{"compound": "Mg3WN4", "space_group": "Pmn21", "system": "Mg vacancy, site 2a at 0 0.16 0", "method": "r2SCAN with HSE06 band edges", "zero-phonon energy for electron capture at a centre of charge -1 [eV]": 3.21, "relaxation energy for electron capture in charge state -1 [eV]": 0.43, "mean phonon energy of the q → q − 1 electron-capture transition with q = -1 [meV]": 76, "Huang–Rhys factor S (lower bound, electron capture, q = -1)": 5.6, "classical energy barrier to non-radiative electron capture by the defect in charge state -1 [eV]": 4.54, "PL peak position for radiative electron capture by the -1 charge state [eV]": 2.78}
{"compound": "LaUO2I2", "space_group": "P4mm", "method": "r2SCAN+rVV10 shifted to the HSE06 gap", "ordinary index no at 589 nm (E ⊥ c)": 2.68, "nc(589 nm)": 2.36}